First-principles data

Compound  Method  Valence band step from Al0.25Ga0.75Sb to Hg0.3125Mg0.6875Se [eV]  Calculated Eg(Hg0.3125Mg0.6875Se) [eV]  Calculated Eg(Al0.25Ga0.75Sb) [eV]
HgMgSe (Hg fraction 0.3125)–AlGaSb (Al fraction 0.25) heterointerface, coherently strained to (110)-oriented CdSe  HSE06 with spin–orbit coupling  -1.590  1.763  0.876